Within r2SCAN with the RPA's correction, neutral V_{S} in AlSiS (R-3m, #166) is found to have a sulfur vacancy energy E_vac with the random-phase approximation (RPA) correction of 4.53 eV.